First-principles data

According to r2SCAN + SOC, conduction-band electrons in Ba6TeSe3S2 (space group C2/m) has a S (900 K, doping 1e+18 cm⁻³) of -640 μV K⁻¹, a S (900 K, doping 1e+19 cm⁻³) of -442 μV K⁻¹, a S (900 K, doping 1e+20 cm⁻³) of -248 μV K⁻¹ and a S (900 K, doping 1e+21 cm⁻³) of -86 μV K⁻¹.
At the r2SCAN + SOC level, conduction-band electrons in YScO2S (space group P4mm) shows a S (900 K, doping 1e+18 cm⁻³) of -720 μV K⁻¹, a S (900 K, doping 1e+19 cm⁻³) of -523 μV K⁻¹, a S (900 K, doping 1e+20 cm⁻³) of -329 μV K⁻¹ and a S (900 K, doping 1e+21 cm⁻³) of -164 μV K⁻¹.
At the HSE06 + SOC level, free holes in α-Bi2O2(SeO3) shows a S (900 K, doping 1e+18 cm⁻³) of 719 μV K⁻¹, a S (900 K, doping 1e+19 cm⁻³) of 521 μV K⁻¹, a S (900 K, doping 1e+20 cm⁻³) of 323 μV K⁻¹ and a S (900 K, doping 1e+21 cm⁻³) of 131 μV K⁻¹.
At the HSE06 + SOC level, conduction-band electrons in FeAs2 (space group Pnnm) shows a S (900 K, doping 1e+18 cm⁻³) of -725 μV K⁻¹, a S (900 K, doping 1e+19 cm⁻³) of -541 μV K⁻¹, a S (900 K, doping 1e+20 cm⁻³) of -345 μV K⁻¹ and a S (900 K, doping 1e+21 cm⁻³) of -169 μV K⁻¹.
At the r2SCAN + SOC level, free holes in La2N2S (space group C2/c) (remark: The undoped crystal's own electrons and holes change the coefficient by 10 μV/K or more up to 10¹⁹ per cm³ at 900 K, and the second set's often at heavier doping and lower temperature too. Those values hang on the gap, and on giving electrons and holes the same relaxation time. r2SCAN usually makes a gap too narrow. HSE06 gives these bands a gap of 1.26 eV) shows a S (900 K, doping 1e+18 cm⁻³) of 162 μV K⁻¹, a S (900 K, doping 1e+19 cm⁻³) of 493 μV K⁻¹, a S (900 K, doping 1e+20 cm⁻³) of 349 μV K⁻¹ and a S (900 K, doping 1e+21 cm⁻³) of 158 μV K⁻¹.
According to HSE06 + SOC, conduction-band electrons in half-Heusler TaFeSb has a S (900 K, doping 1e+18 cm⁻³) of -650 μV K⁻¹, a S (900 K, doping 1e+19 cm⁻³) of -454 μV K⁻¹, a S (900 K, doping 1e+20 cm⁻³) of -266 μV K⁻¹ and a S (900 K, doping 1e+21 cm⁻³) of -148 μV K⁻¹.
According to r2SCAN + SOC, free holes in ZnP2 (space group Pna21) has a S (900 K, doping 1e+18 cm⁻³) of 770 μV K⁻¹, a S (900 K, doping 1e+19 cm⁻³) of 572 μV K⁻¹, a S (900 K, doping 1e+20 cm⁻³) of 376 μV K⁻¹ and a S (900 K, doping 1e+21 cm⁻³) of 194 μV K⁻¹.
At the HSE06 + SOC level, electrons in ZnSiSb2 (space group I-42d) shows a S (900 K, doping 1e+18 cm⁻³) of -666 μV K⁻¹, a S (900 K, doping 1e+19 cm⁻³) of -489 μV K⁻¹, a S (900 K, doping 1e+20 cm⁻³) of -295 μV K⁻¹ and a S (900 K, doping 1e+21 cm⁻³) of -128 μV K⁻¹.